DFT results

## monoclinic Co-Pt-Ni compound CoPtNi4 [P2/m]
PBEsol+DMFT results
linear specific heat coefficient γ: 117.96 mJ/(mol K²)

## cubic Al-Co compound AlCo3 [Pm-3m], +3% biaxial strain in (001), no Poisson relaxation
PBEsol+DMFT results
linear specific heat coefficient γ: 55.08 mJ/(mol K²)

## rhombohedral Ru-Rh-Co compound RuRh2Co [R-3m]
PBEsol+DMFT results
linear specific heat coefficient γ: 26.720 mJ/(mol K²)

## Na2AlNiO4 [P2/m]
PBEsol+DMFT results
remark: not the ground state
linear specific heat coefficient γ: 44.528 mJ/(mol K²)

## monoclinic titanium zinc antimonide Ti8ZnSb2 [C2/m]
PBEsol+DMFT results
linear specific heat coefficient γ: 51.94 mJ/(mol K²)

## trigonal Pt-Co-Pd compound PtCo2Pd [P3m1], at the lattice parameters of FeCo2Pd
PBEsol+DMFT results
linear specific heat coefficient γ: 56.36 mJ/(mol K²)

## rhombohedral Co-Ag compound CoAg [R-3m]
PBEsol+DMFT results
linear specific heat coefficient γ: 93.60 mJ/(mol K²)

## orthorhombic SrPdS2O [Cmcm], at the lattice parameters of SrNiS2O
PBEsol+DMFT results
linear specific heat coefficient γ: 6.650 mJ/(mol K²)

## δ1-MoN
PBEsol+DMFT results
linear specific heat coefficient γ: 3.032 mJ/(mol K²)

## hcp Ru [P63/mmc], +2.25% shear strain between [1-100] and [0001]
PBEsol+DMFT results
linear specific heat coefficient γ: 2.188 mJ/(mol K²)
expt.: unstrained Ru (A3, P63/mmc): Sommerfeld coefficient = 2.8 mJ/(mol K²)

## tetragonal Ni-Zn compound Ni3Zn [P4/mmm]
PBEsol+DMFT results
linear specific heat coefficient γ: 29.840 mJ/(mol K²)

## Hf2CrMn3 [R-3m], +1.5% uniaxial strain along [1-100], other dimensions held
PBEsol+DMFT results
linear specific heat coefficient γ: 57.450 mJ/(mol K²)

## tetragonal zirconium ruthenium nitride ZrRu2N3 [P4/mmm]
PBEsol+DMFT results
linear specific heat coefficient γ: 17.358 mJ/(mol K²)

## tetragonal Y-Ni-Al compound YNi2Al2 [I4/mmm]
PBEsol+DMFT results
linear specific heat coefficient γ: 8.835 mJ/(mol K²)

## ZrRu2N [P4/nmm], on the lattice of ZrNb2N
PBEsol+DMFT results
linear specific heat coefficient γ: 16.760 mJ/(mol K²)

## tetragonal Nb-Au compound NbAu [P4/mmm], (001)-plane biaxial strain: +1%
PBEsol+DMFT results
linear specific heat coefficient γ: 4.664 mJ/(mol K²)